Calculated properties

compound, symmetry, system, method, remark, result
Rb2 S3 Sn1, "C2/m, monoclinic", -, r2SCAN+rVV10, -, electron mass (along b) 0.44 m_e; electron mass (at 9° from [10−1]) 0.48 m_e; electron mass (at 15° from [101]) 0.65 m_e
Cu1 Ni9 O10, "P-1, triclinic", -, r2SCAN+U, -, density 6.80 g/cm³; energy above competing phases 20 meV/atom
NpFe4Al8, I4/mmm, -, r2SCAN meta-GGA, -, mean Bader charge (Np) 1.10 e; mean Bader charge (Fe) -1.67 e; mean Bader charge (Al) 0.70 e
Cr1 O4 Sn1, "C2/m, monoclinic", for T = 300 K, r2SCAN+U, -, frequency below which heat is carried (50%) 108 cm-1; frequency below which heat is carried (90%) 263 cm-1
Ir3 Pd1 Si4 Sm2, "P-4m2, tetragonal", -, DFT-LDA, -, density of states within about 0.2 eV of the Fermi level 3.043 states/eV per atom; spin polarisation near the Fermi level 80.04 %; largest spin moment on one atom 5.447 μB
Co2 Fe3 Pt3, "Immm, orthorhombic", -, r2SCAN meta-GGA, -, log moment slope with log volume 0.48; hydrostatic bulk modulus 209 GPa
O7 Ti1 V2, "Pa-3, cubic", -, r2SCAN meta-GGA, -, mean phonon frequency (Ti) 268 cm-1; mean phonon frequency (V) 425 cm-1; mean phonon frequency (O) 404 cm-1
Ni3Ge2, Pmma, "(101) surface, ending in Ge over Ni", r2SCAN meta-GGA, -, work function 4.74 eV
C12H11Cl2MnN5O, "Cc, monoclinic", -, r2SCAN+rVV10 shifted to the HSE06 gap, -, refractive index at long wavelengths 1.82; electronic permittivity 3.29; refractive index at 589 nm 1.88; birefringence at long wavelengths 0.397; birefringence at 589 nm 0.477; onset of direct absorption at 1 per μm 3.06 eV
Cd1 Sb4 Sn2 Zn1, "I-4, tetragonal", for T = 600 K, r2SCAN+rVV10, -, lattice thermal conductivity 3.0 W/(m K); isotopically pure lattice thermal conductivity 3.0 W/(m K); lattice thermal conductivity in 100 nm grains 1.7 W/(m K); lattice thermal diffusivity 2.4 mm²/s; isochoric heat capacity 1.26 MJ/(m³ K); heat capacity weighted anharmonic linewidth percent of frequency 2.9
Sr2Cu0.75Pd0.25O3, "Immm, orthorhombic", configurationally random alloy, HSE06 hybrid DFT, -, theoretical band gap 2.78 eV
Al1 Pt1 Tm1, "Pnma, orthorhombic", -, r2SCAN meta-GGA, -, resistivity rise at 300 K 0.36 % per K; resistivity at 77 K 5.1 μΩ cm; resistivity of 8nm wire along best of three axes at 300 K 37 μΩ cm; current weighted mean free path at 300 K 8.0 nm; Drude lifetime at 300 K 12 fs; electronic thermal conductivity by Wiedemann Franz at 300 K 27 W/(m K)
Cl6 In1 Sb1, "P3, trigonal", -, r2SCAN+rVV10, -, "electrons per atom (filled shells, In 5s) 0.8; band centre from the valence band top (filled shells, In 5s) -7.07 eV; electrons per atom (filled shells, In 5p) 1.4; electrons per atom (filled shells, Sb 5s) 2.0; band centre from the valence band top (filled shells, Sb 5s) -7.07 eV; electrons per atom (filled shells, Sb 5p) 1.9"
Hf3 O8 Ti1, "I-42m, tetragonal", mobile electrons, r2SCAN + SOC, -, Seebeck coefficient at 300 K (doping 1e+18 per cm³) -694 μV/K; Seebeck coefficient at 300 K (doping 1e+19 per cm³) -495 μV/K; Seebeck coefficient at 300 K (doping 1e+20 per cm³) -297 μV/K; Seebeck coefficient at 300 K (doping 1e+21 per cm³) -106 μV/K
C28H28CuN14, "P-1, triclinic", -, r2SCAN+rVV10, -, other spins edge below the valence band top 0.06 eV; other spins edge above the conduction band bottom 1.41 eV
Ca2 Cd1 O3(10-10) slab, "P-3m1, trigonal", film thickness 5.9 Å, DFT-LDA, -, surface electron affinity 3.19 eV
La1 O8 Rb1 W2, "C2/m, monoclinic", "vanadium substitutional on W, Wyckoff position 4i (0.3, 0, 0.07)", r2SCAN with HSE06 band edges, -, transition level above valence band (+2/+1) 1.22 eV; transition level below conduction band (+2/+1) 3.97 eV; transition level above valence band (+1/-1) 1.43 eV; transition level below conduction band (+1/-1) 3.77 eV; transition level above valence band (-1/-2) 4.50 eV
AsS2, P21, "(21-2) surface, ending in 2 S over half a plane of As4S6, S, AsS (out of AsS2) and AsS, from the bulk band edges", HSE06 hybrid DFT, -, surface ionization energy 6.08 eV
Ca1 O8 Sn1 V2, "C2/m, monoclinic", for T = 300 K, r2SCAN meta-GGA, -, median free path (heat carriers) 23 nm; median speed (heat carriers) 2.8 km/s; median lifetime (heat carriers) 7.3 ps
B6 Nb1 Ta2 Ti2, "Cmmm, orthorhombic", -, r2SCAN meta-GGA, -, shear modulus 229 GPa; Young's modulus 537 GPa; Poisson ratio 0.17; density 8.95 g/cm³; hydrostatic bulk modulus 271 GPa; universal anisotropy index 0.10
Ge4 Mn1 S5, "I4, tetragonal", -, PBEsol+U+SOC, not the ground state, net moment 0.50 μB per atom
Ba2 C4 N4 O4, "P-1, triclinic", for T = 300 K, r2SCAN meta-GGA, -, lattice thermal conductivity in 100 nm grains 0.86 W/(m K); lattice thermal diffusivity 0.55 mm²/s; isochoric heat capacity 1.79 MJ/(m³ K)
As1 In3 Se4 Zn1, "P1, triclinic", holes, HSE06 + SOC, -, "highest power factor over relaxation time (with a coefficient of at least 100 microvolt per K, 300 K) 6.9 ×10¹⁰ W/(m K² s)"
Al3 Ga1 Mn4, "Pmmm, orthorhombic", -, r2SCAN meta-GGA, -, plasma frequency 3.74 eV; rms Fermi velocity 4.57 ×10⁵ m/s; resistivity times mean free path 17.5 ×10⁻¹⁶ Ω m²; lowest plasma frequency 2.64 eV; highest plasma frequency 5.14 eV; resistivity times mean free path along best axis 10.2 ×10⁻¹⁶ Ω m²
SiTeS, C2/m, -, r2SCAN meta-GGA, -, density 3.12 g/cm³; energy above competing phases 29 meV/atom; cohesive energy 3.70 eV/atom
Al0.46Hf0.31Si0.18Ti0.05O1.77 glass, -, -, r2SCAN with HSE06's shift, a learned potential made the glass, theoretical Tauc gap 4.828 eV; refractive index at 633 nm 1.793
Ba1 Cu1 Sc1 Se3, "Cmcm, orthorhombic", -, HSE06 hybrid DFT, -, theoretical least direct gap 1.75 eV
Ag2 Sc1, "Cmcm, orthorhombic", -, r2SCAN meta-GGA, -, nearest neighbours (Ag–Ag) 2.88 Å; nearest neighbours (Sc–Ag) 2.89 Å
Cr1 Zr4, "I4/m, tetragonal", -, r2SCAN meta-GGA, -, states at the Fermi level 1.23 per eV per atom
LaIrSiH, P4/nmm, -, r2SCAN meta-GGA, -, resistivity times mean free path along worst axis 23.6 ×10⁻¹⁶ Ω m²
As2 Ti1 Zr1, "P-3m1, trigonal", -, "Meep, on r2SCAN", -, wire-grid extinction ratio at 365 nm 28.6 dB; wire-grid transmittance at 365 nm 65 %
Cu4 Ni2 Pd1, "P-1, triclinic", -, EAM (force field), -, volume 12.1 Å³ per atom